DFT results

| Compound | Space group | Method | Result | observed |
|---|---|---|---|---|
| Co(SO4)F | P-1 | r2SCAN+U | modulus of rigidity 24.9 GPa; E 65.7 GPa; ν 0.32; volumetric mass density 3.44 g/cm³; bulk modulus B 60.4 GPa; universal elastic anisotropy index 5.5 | - |
| Gd4Sb3 | I-43d | r2SCAN+rVV10 | modulus of rigidity 37.3 GPa; E 95.0 GPa; ν 0.27; volumetric mass density 8.30 g/cm³; bulk modulus B 69.4 GPa; universal elastic anisotropy index 0.30 | - |
| MgMn3GeSe2 | P4/nmm | r²SCAN | modulus of rigidity 17 GPa; E 40 GPa | - |
| Ta3NbCr8 | P3m1 | r²SCAN | modulus of rigidity 84.6 GPa; E 229 GPa; ν 0.35; volumetric mass density 10.6 g/cm³; bulk modulus B 255 GPa; universal elastic anisotropy index 0.13 | - |
| Tl3PS4 | Pnma | r2SCAN+rVV10 | modulus of rigidity 5.7 GPa; E 15.9 GPa; ν 0.39; volumetric mass density 6.06 g/cm³; bulk modulus B 23.3 GPa; universal elastic anisotropy index 4.4 | density 6.04 g/cm³ (K3PS4 type, X-ray density, X-ray diffraction) |
| NiCr2V3(PO4)6 | P1 | r2SCAN+U | modulus of rigidity 58.8 GPa; E 157 GPa; ν 0.33; volumetric mass density 3.51 g/cm³; bulk modulus B 156 GPa; universal elastic anisotropy index 0.10 | - |
| Sr3Ni2Sb4 | C2/m | r2SCAN+rVV10 | modulus of rigidity 28.1 GPa; E 71.6 GPa; ν 0.27; volumetric mass density 5.88 g/cm³; bulk modulus B 48.4 GPa; universal elastic anisotropy index 0.44 | - |
| Ti3Ni2Ga4 | C2/m | r²SCAN | modulus of rigidity 80.4 GPa; E 202 GPa; ν 0.26; volumetric mass density 6.96 g/cm³; bulk modulus B 137 GPa; universal elastic anisotropy index 0.08 | - |
| Y2Ir2Ag | Immm | r²SCAN | modulus of rigidity 36.2 GPa; E 98.8 GPa; ν 0.37; volumetric mass density 10.7 g/cm³; bulk modulus B 123 GPa; universal elastic anisotropy index 0.51 | - |
| Ba31O30(OH)Br | I4mm | r²SCAN | modulus of rigidity 31 GPa; E 80 GPa | - |
| Cr2Si5O12 | P1 | r2SCAN+U | modulus of rigidity 36 GPa; E 89 GPa | - |
| Y2RhGa8 | P4/mmm | r²SCAN | modulus of rigidity 49.3 GPa; E 124 GPa; ν 0.26; volumetric mass density 6.89 g/cm³; bulk modulus B 85.8 GPa; universal elastic anisotropy index 0.12 | - |